Computed values

Ni₂Rh₅Pt₂ (C2/m) | r2SCAN with spin–orbit coupling | Ni orbital moment for magnetization along the b axis: 0.048 μ_B
Sr₂PdRhO₆ (C2/m) | r2SCAN with spin–orbit coupling | local orbital moment on Rh with [0.51 −0.01 1] as the spin quantisation axis: 0.034 μ_B | local orbital moment on Rh with [−0.03 1 0.04] as the spin quantisation axis: 0.068 μ_B
Cr₂Rh₅Ir (Amm2) | r2SCAN with spin–orbit coupling | Ir orbital moment for magnetization along the b axis: -0.001 μ_B
Li₄MnPtO₆ (C2) | r2SCAN with spin–orbit coupling | Mn orbital moment for magnetization along the b axis: -0.011 μ_B
ZrTi₄Se₈ (R3̄m) | r2SCAN with spin–orbit coupling | μ_orb of Zr (spins ∥ c): -0.002 μ_B | m_orb(Zr) for M ∥ a: 0.001 μ_B
CrB-type YCo | r2SCAN with spin–orbit coupling | μ_orb of Co (spins ∥ c): 0.060 μ_B
Mn2Co2NiPtGa2 (P-4m2) | r2SCAN with spin–orbit coupling | μ_orb of Ni (spins ∥ c): 0.022 μ_B | μ_orb of Pt (spins ∥ c): 0.022 μ_B | m_orb(Ni) for M ∥ a: 0.023 μ_B | m_orb(Pt) for M ∥ a: 0.023 μ_B
V₂MoCo₉ (P4/mmm) | r2SCAN with spin–orbit coupling | μ_orb of V (spins ∥ c): -0.013 μ_B | m_orb(V) for M ∥ a: -0.013 μ_B
FeNiRh₄Ga₂ (P4/mmm) | r2SCAN with spin–orbit coupling | μ_orb of Ni (spins ∥ c): 0.076 μ_B | m_orb(Ni) for M ∥ a: 0.064 μ_B
CoPd₂O₆ (P3̄1m) | r2SCAN with spin–orbit coupling | local orbital moment on Co with [−0.01 0 1] as the spin quantisation axis: 0.013 μ_B | orbital magnetic moment of cobalt with spins along [120]: 0.056 μ_B
VMo₃Cr₄ (Pmmm) | r2SCAN with spin–orbit coupling | μ_orb of V (spins ∥ c): -0.020 μ_B | m_orb(V) for M ∥ a: -0.020 μ_B
Y₂FeGa₈ (P4/mmm) | r2SCAN with spin–orbit coupling | m_orb(Fe) for M ∥ a: 0.058 μ_B
SrMg₂VF₈ (Cmmm) | r2SCAN with spin–orbit coupling | μ_orb of V (spins ∥ c): -0.029 μ_B | V orbital moment for magnetization along the b axis: -0.024 μ_B
Ni₆PdPt₂ (P4₂/mnm) | r2SCAN with spin–orbit coupling | μ_orb of Pt (spins ∥ c): 0.105 μ_B | m_orb(Pt) for M ∥ a: 0.100 μ_B
Co₂CuGe (I4/mmm) | r2SCAN with spin–orbit coupling | μ_orb of Co (spins ∥ c): 0.071 μ_B | m_orb(Co) for M ∥ a: 0.050 μ_B
Sc2CoP (Amm2) | r2SCAN with spin–orbit coupling | Co orbital moment for magnetization along the b axis: 0.056 μ_B
CaMnNiP₂ (I4̄m2) | r2SCAN with spin–orbit coupling | μ_orb of Ni (spins ∥ c): 0.009 μ_B | m_orb(Ni) for M ∥ a: 0.001 μ_B
TaMnRu₂ (P4/mmm) | r2SCAN with spin–orbit coupling | orbital magnetic moment of ruthenium with spins along [110]: 0.000 μ_B | orbital magnetic moment of ruthenium with spins along [1 1̄ 0]: -0.006 μ_B
KYVCl₆ (P3̄1c) | r2SCAN with spin–orbit coupling | μ_orb of V (spins ∥ c): -0.024 μ_B | orbital magnetic moment of vanadium with spins along [1 1̄ 0]: -0.024 μ_B
Cs₂MgVF₆ (Fm3̄m) | r2SCAN with spin–orbit coupling | m_orb(V) for M ∥ a: -0.027 μ_B
NbFeAl₂ (P4/mmm) | r2SCAN with spin–orbit coupling | μ_orb of Nb (spins ∥ c): -0.005 μ_B | m_orb(Nb) for M ∥ a: -0.003 μ_B
HfZrFeCo (F4̄3m) | r2SCAN with spin–orbit coupling | m_orb(Hf) for M ∥ a: -0.017 μ_B | m_orb(Zr) for M ∥ a: -0.021 μ_B | m_orb(Fe) for M ∥ a: 0.019 μ_B | m_orb(Co) for M ∥ a: 0.057 μ_B
Sc₃Co₂IrSn₃ (P6̄2m) | r2SCAN with spin–orbit coupling | orbital magnetic moment of cobalt with spins along [120]: 0.066 μ_B | orbital magnetic moment of iridium with spins along [120]: 0.008 μ_B
LaVSn₃ (P6₃/mmc) | r2SCAN with spin–orbit coupling | μ_orb of V (spins ∥ c): -0.016 μ_B | m_orb(V) for M ∥ a: -0.035 μ_B
CoRh₂Ir (I4̄m2) | r2SCAN with spin–orbit coupling | μ_orb of Co (spins ∥ c): 0.083 μ_B | orbital magnetic moment of cobalt with spins along [110]: 0.094 μ_B
quadruple perovskite LuCu₃Fe₄O₁₂ | r2SCAN with spin–orbit coupling | m_orb(Fe) for M ∥ a: 0.014 μ_B
NiFeTe₂ (P4̄m2) | r2SCAN with spin–orbit coupling | μ_orb of Fe (spins ∥ c): 0.086 μ_B
Ni₂Pd₄Zn (C2/m) | r2SCAN with spin–orbit coupling | Ni orbital moment for magnetization along the b axis: 0.067 μ_B
VPd2 (Immm) | r2SCAN with spin–orbit coupling | μ_orb of Pd (spins ∥ c): 0.005 μ_B
Hf3Fe4P4 (Immm) | r2SCAN with spin–orbit coupling | μ_orb of Fe (spins ∥ c): 0.061 μ_B
Pd₃PtAg (C2/m) | r2SCAN with spin–orbit coupling | Pt orbital moment for magnetization along the b axis: 0.169 μ_B
MnRh₃Zn₃ (R3̄m) | r2SCAN with spin–orbit coupling | μ_orb of Rh (spins ∥ c): -0.011 μ_B | m_orb(Rh) for M ∥ a: -0.007 μ_B